First-principles data

Mg2Ga2Se5 in P-3m1
functional: derived from G0W0@r²SCAN
calculated mismatch between the G0W0 gap and 2.3 eV: 0.32 eV